First-principles data

We ran r2SCAN+rVV10 on monoclinic Ba5 P1 Sb2 (C2/c) and found that its unscreened plasma frequency is 0.17 eV, its Fermi-surface rms average of vF is 1.62 ×10⁵ m/s, its minimum plasma energy ħω_p is 0.14 eV, its max. plasma freq. is 0.20 eV and its current spin polarization is -72 %.
When orthorhombic Co1 Mn1 (Pmm2) is calculated with r2SCAN, the unscreened plasma frequency is 3.39 eV, the Fermi-surface rms average of vF is 3.03 ×10⁵ m/s, the ρ0 × λ is 14.5 ×10⁻¹⁶ Ω m², the minimum plasma energy ħω_p is 3.06 eV, the max. plasma freq. is 3.66 eV and the ρ × λ (best axis) is 12.7 ×10⁻¹⁶ Ω m².
When rhombohedral Ga2 Mg1 Rh2 Zn2 (R-3m) is calculated with r2SCAN, the unscreened plasma frequency is 5.50 eV, the Fermi-surface rms average of vF is 6.37 ×10⁵ m/s, the ρ0 × λ is 11.3 ×10⁻¹⁶ Ω m², the minimum plasma energy ħω_p is 3.99 eV, the max. plasma freq. is 6.12 eV and the ρ × λ (best axis) is 9.78 ×10⁻¹⁶ Ω m².
We ran r2SCAN on monoclinic O6 Sb1 Y1 Yb2 (P21/c) and found that its unscreened plasma frequency is 0.48 eV, its Fermi-surface rms average of vF is 0.93 ×10⁵ m/s, its ρ0 × λ is 349 ×10⁻¹⁶ Ω m², its minimum plasma energy ħω_p is 0.43 eV, its max. plasma freq. is 0.51 eV and its ρ × λ (best axis) is 321 ×10⁻¹⁶ Ω m².